orthorhombic ZrTiN2O in Fmm2 by DFT (r2SCAN) -> maximum zone-centre phonon frequency ω_max of the modelled cell 863.4 cm-1, ΔH_mix relative to Zr2N2O (I4/mmm) and Ti2N2O (I4/mmm) 29.55 meV per atom
KRbI2BrCl in P1 by DFT (r2SCAN) -> maximum zone-centre phonon frequency ω_max of the modelled cell 185.1 cm-1, ΔH_mix relative to Rb2I2BrCl (Cm) and K2I2BrCl (Cm) 3.313 meV per atom
monoclinic Pb3SnSeSTe2 in Cm, superlattice, 1/1 stacking by MACE-MPA-0 (machine-learned potential) -> maximum zone-centre phonon frequency ω_max of the modelled cell 162.1 cm-1
tetragonal Ba2Ga2AlSi (barium gallium aluminum silicide) in P-4m2 by MACE-MPA-0 (machine-learned potential) -> maximum zone-centre phonon frequency ω_max of the modelled cell 227.2 cm-1, ΔH_mix relative to BaGaAl (P4/nmm) and BaGaSi (P4/nmm) 13.87 meV per atom
PbS in F-43m by DFT (LDA) -> maximum zone-centre phonon frequency ω_max of the modelled cell 232.2 cm-1
Cd3Zn3SeOTe4 in Cm by DFT-PBEsol -> maximum zone-centre phonon frequency ω_max of the modelled cell 426.4 cm-1
Sr2CuAg3Te4 in C222 by optPBE-vdW -> maximum zone-centre phonon frequency ω_max of the modelled cell 130.0 cm-1, ΔH_mix relative to SrAg2Te2 (I4/mmm) and SrCu2Te2 (I4/mmm) 15.15 meV per atom
Al3InO4 in Amm2 by SevenNet-l3i5 (machine-learned potential) -> maximum zone-centre phonon frequency ω_max of the modelled cell 640.7 cm-1
orthorhombic Cs2RbAgF4 (cesium rubidium silver fluoride) in Immm by DFT-PBEsol -> maximum zone-centre phonon frequency ω_max of the modelled cell 308.6 cm-1
orthorhombic Ti3Ge (titanium germanide) in Cmcm by PET-OMat-S (machine-learned potential) -> maximum zone-centre phonon frequency ω_max of the modelled cell 288.1 cm-1
triclinic Nb-Mo compound NbMo4 in P-1 by PET-MAD-S 1.6 (machine-learned potential) -> maximum zone-centre phonon frequency ω_max of the modelled cell 226.2 cm-1
cubic CaBr2 (calcium bromide) in Fm-3m by r2SCAN+D3(BJ)-ATM -> maximum zone-centre phonon frequency ω_max of the modelled cell 203.4 cm-1